Calculated properties

Calculations on orthorhombic NaSr2BiS4 (Imma) with r2SCAN+rVV10 yield an energy above hull (E_hull) of 46 meV per atom, an atomisation energy per atom of 4.13 eV per atom, a calculated density of 4.42 g/cm^3 and a formation enthalpy with spin-orbit coupling of -1.600 eV per atom.